First-principles data

* ZnPt3O6 (Cmmm), (001) surface, ending in half a plane of Pt2O2 over ZnPtO4, from the bulk band edges: hybrid DFT (HSE06) CBM depth below vacuum 5.13 eV
* CaMg<sub>2</sub>N<sub>2</sub> (P-3m1, #164), (0001) surface plane, Mg termination above N, from the bulk band edges: hybrid DFT (HSE06) CBM depth below vacuum 0.17 eV